DFT results

VTi2ZrSi4 (space group No. 47) was studied in RPBE, where its unit-cell volume (Z = 1) equals 123.0 Å³ and its volume per atom equals 15.38 Å³.

In3Y4BN8 (space group P3m1) was studied in PBEsol, where its cell volume V (16 atoms) equals 250.7 Å³.

W5Ti (space group No. 65) was studied in SevenNet-l3i5 (machine-learned potential), where its unit cell volume equals 193.8 Å³ and its number of formula units Z equals 2.

Within r2SCAN, InEu3O (space group No. 221) is found to have a unit cell volume of 126.8 Å³ and a number of atoms in the cell of 5.

Within MACE-MPA-0 (machine-learned potential), VTaHfSi6 (space group No. 3) is found to have a conventional cell volume (Z = 1) of 130.4 Å³.

Ga2Al2Te3S3 (space group Cm) was studied in LDA, where its cell volume equals 464.3 Å³, its number of formula units Z equals 2 and its volume per atom equals 23.22 Å³.

Within BEEF-vdW, PbZn3Se2Te2 (space group Pm) is found to have a unit cell volume (Z = 1) of 241.9 Å³.

Within r2SCAN, Bi2Cd6Ti15As (space group No. 69) is found to have a unit-cell volume (Z = 4) of 1731 Å³.

Within r2SCAN, AuHf4C2 (space group No. 63) is found to have a volume of the unit cell of 450.5 Å³ and a number of formula units Z of 4.

Within PBEsol, SrZrBi2 (space group R-3m) is found to have a unit cell volume (hexagonal axes) of 371.0 Å³, a number of formula units Z of 3 and a volume per atom of 30.92 Å³.

Within Stillinger-Weber (force field), Zn3HgS3Te (space group No. 8) is found to have a volume of the unit cell of 367.6 Å³ and a number of formula units Z of 2.

rock salt chromium nitride (space group No. 225) was studied in optB86b-vdW, where its volume of the conventional unit cell equals 68.72 Å³ and its number of atoms in the cell equals 8.

Within SevenNet-l3i5 (machine-learned potential), CoFeP (space group No. 62) is found to have a unit-cell volume (12 atoms) of 129.8 Å³.

MoZrN2 (space group No. 187) was studied in MACE-MPA-0 (machine-learned potential), where its cell volume equals 44.93 Å³, its number of formula units Z equals 1 and its volume per atom equals 11.23 Å³.

β-thallium was studied in PBEsol, where its unit-cell volume (2 atoms) equals 57.00 Å³ and its volume per atom equals 28.50 Å³.

Within SevenNet-l3i5+D3(BJ) (machine-learned potential), InGeS3 (space group No. 162) is found to have a cell volume of 222.9 Å³, a number of formula units Z of 2 and a volume per atom of 22.29 Å³.

Within r2SCAN, Sr6MgAl2 (space group Immm) is found to have a unit cell volume (36 atoms) of 1491 Å³.

MnWV4 (space group No. 10) was studied in r2SCAN, where its volume of the unit cell equals 81.60 Å³ and its number of atoms in the cell equals 6.

Cu2Ca2PAs (space group No. 187) was studied in LDA, where its unit cell volume equals 108.1 Å³, its number of formula units Z equals 1 and its volume per atom equals 18.02 Å³.

ReMo2In18O36 (space group No. 147) was studied in r2SCAN, where its cell volume (57 atoms) equals 701.1 Å³.

Within SevenNet-0 (machine-learned potential), Co3Mg2O5 (space group No. 119) is found to have a unit cell volume of 245.1 Å³, a number of formula units Z of 2 and a volume per atom of 12.26 Å³.

Within SevenNet-0 (machine-learned potential), Sr2HfTiO6 (space group Amm2) is found to have a volume of the conventional unit cell of 269.1 Å³, a number of atoms in the cell of 20 and a volume per atom of 13.45 Å³.

Within EAM (force field), CuAl4 (space group Immm) is found to have a unit cell volume (Z = 2) of 143.1 Å³ and a volume per atom of 14.31 Å³.

Fr4RbBr5 (space group Immm) was studied in PET-MAD-S 1.6+D3(BJ) (machine-learned potential) (remark: doubtful: it relaxed to a cell whose proportions differ from the given one's by over 8%), where its unit cell volume equals 955.1 Å³ and its number of atoms in the cell equals 20.

Within r2SCAN, AgYO2 (space group No. 166) is found to have a unit-cell volume (hexagonal axes, Z = 3) of 197.9 Å³.

Within r2SCAN, Bi7Au2U (space group No. 12) is found to have a volume of the unit cell of 1312 Å³ and a number of atoms in the cell of 40.

NaScTa2O6 (space group Fm-3m) was studied in MACE-MPA-0 (machine-learned potential), where its unit cell volume (Z = 4) equals 505.6 Å³.

Within PBEsol, TiNbHfN3 (space group No. 156) is found to have a unit cell volume (6 atoms) of 62.41 Å³ and a volume per atom of 10.40 Å³.

Within PBE+U, Ni3SrBaF10 (space group No. 12) is found to have a volume of the unit cell of 799.8 Å³, a number of atoms in the cell of 60 and a volume per atom of 13.33 Å³.

Within PET-MAD-S 1.6+D3(BJ) (machine-learned potential), CdNa2F2Cl2 (space group No. 123) is found to have a cell volume V of 162.9 Å³ and a number of formula units Z of 1.

Within LDA, CaCd3F8 (space group Pm-3m) is found to have a volume of the unit cell (12 atoms) of 149.3 Å³ and a volume per atom of 12.44 Å³.

Within HSEsol, Cu2Pt3 (space group No. 166) is found to have a cell volume V (hexagonal axes) of 204.5 Å³ and a number of formula units Z of 3.